First-principles data

monoclinic PtCu₂Cl₄F₂ in C2/m, monoclinic by r2SCAN+rVV10 -> unit cell volume (18 atoms) 364.1 Å³
Ru2Ni in Fm-3m by MACE-MPA-0 (machine-learned potential) -> unit cell volume (12 atoms) 177.1 Å³
Ta2Mo3VC3 in P3m1 by HSE -> unit cell volume 112.3 Å³, number of atoms in the cell 9
Sr2ScTaO6 in R-3 by LC-ωPBE -> unit cell volume (hexagonal axes, 30 atoms) 390.7 Å³, volume per atom 13.02 Å³